Calculated properties

Li2TaNbO6 (C2), +0.5% uniaxial strain along [010] / WC / calculated band gap: 3.63 eV
BaNi₂Si (P6₃/mmc, hexagonal) / PBEsol / ρ_el-ph (T = 300 K, lowest-resistivity direction): 15.90 μΩ·cm / resistivity anisotropy ρ_max/ρ_min: 12.71 / ρ_ph(77 K) from Ziman's resistivity formula: 3.93 μΩ·cm / relative temperature coefficient of the electron-phonon resistivity, d(ln ρ)/dT, at 300 K: 0.36 % per K / electron momentum relaxation time at 300 K (Drude model): 8.5 fs / PBEsol plasma energy: 5.01 eV